Q: What does SG4 give for Mg2PtO4 (Cmmm)?
A: The cell volume V is 154.5 Å³ and the number of atoms in the cell is 14.

Task: estimate the r²SCAN result for SrLaAlO4 (Cmcm).
Answer: cell volume (28 atoms) 355.3 Å³

Q: What does r2SCAN+rVV10 give for Ca2MgP2 (Pnma)?
A: The volume of the conventional unit cell is 468.2 Å³, the number of formula units Z is 4 and the volume per atom is 23.41 Å³.

Q: What does GAM give for Na2HfBr6 (C2/m)?
A: The unit-cell volume is 596.5 Å³, the number of formula units Z is 2 and the volume per atom is 33.14 Å³.

Task: estimate the GGA-PBEsol result for MoH (P63/mmc).
Answer: cell volume V (4 atoms) 34.32 Å³

Task: estimate the r2SCAN+rVV10 result for ordered RhAs0.8P0.2 (P4/mmm).
Answer: unit cell volume (10 atoms) 157.3 Å³

Q: What does GGA-PBEsol give for HfAuGa (P-62m)?
A: The unit cell volume (Z = 3) is 159.7 Å³.

Task: estimate the r2SCAN+U result for Cs5K2Fe2F11 (Cm).
Answer: unit-cell volume 812.4 Å³ and number of formula units Z 2